Simulation summary

According to r2SCAN+SOC, electrons in Ag2In2Te3S (C2) (remark: The undoped crystal's own electrons and holes change the coefficient by 10 μV/K or more up to 10¹⁸ per cm³ at 900 K, and the second set's often at heavier doping and lower temperature too. Those values hang on the gap, and on giving electrons and holes the same relaxation time. r2SCAN usually makes a gap too narrow. HSE06 gives these bands a gap of 0.94 eV) has a highest power factor over relaxation time (300 K) of 1.1 ×10¹⁰ W/(m K² s), a highest power factor over relaxation time (600 K) of 2.9 ×10¹⁰ W/(m K² s) and a highest power factor over relaxation time (900 K) of 5.9 ×10¹⁰ W/(m K² s).
According to r2SCAN+U, orthorhombic CaCo2CuF8 (Cmmm, #65) has a distance to the next valence band of its spin of 0.29 eV.
At the DFT (r2SCAN) level, monoclinic O8PuTlV2 (C2/m, #12) shows a sizes of spin moments (with spin-orbit coupling, Pu) of 2.61 μB and a net spin moment (with spin-orbit coupling) of 2.85 μB per formula unit.
At the DFT-PBEsol level, Ga3Al2PAs4 (R3m) (-1.6% uniaxial strain along [11-20]) shows a lowest optical phonon at the zone centre (negative if imaginary) of 44.71 cm⁻¹.
According to rVV10, rhombohedral F6Ge4S (R3, #146) has a lowest optical phonon at the zone centre (negative if imaginary) of 64.16 cm⁻¹.
According to LDA+SOC, a Ru dopant on a Pt site in A15 Nb3Pt (Pm-3n, #223) (25% Ru doping) has a density of states within about 0.4 eV of the Fermi level of 0.972 states/eV per atom.
According to r2SCAN+rVV10, AgHgSe (C2/m) has an energy of formation of -0.13 eV/atom.
At the DFT-PBEsol level, cubic MgPdPtTi (F-43m, #216) shows a bulk modulus of 158 GPa.
According to HSE06+SOC, electrons in CuInTeS (I212121) has a highest power factor over relaxation time (with a coefficient of at least 100 microvolt per K, 600 K) of 3.5 ×10¹⁰ W/(m K² s) and a highest power factor over relaxation time (with a coefficient of at least 100 microvolt per K, 900 K) of 7.5 ×10¹⁰ W/(m K² s).
At the DFT (r2SCAN) level, trigonal CsO8P2Pu (P-3, #147) shows an effective density of valence states at 300 K of 6.5e+20 per cm³, a distance to the next valence band of its spin of 0.00 eV and a distance to the valence top of the other spin of 0.27 eV.
According to r2SCAN+U and HSE06, monoclinic FeO7P2Sr (P21/c, #14) has a highest polar longitudinal frequency of 1205 cm-1.
At the DFT (r2SCAN) level, C1b MnRhSb shows a permittivity at 633 nm (ε1) of 4.6 and a permittivity at 633 nm (ε2) of 11.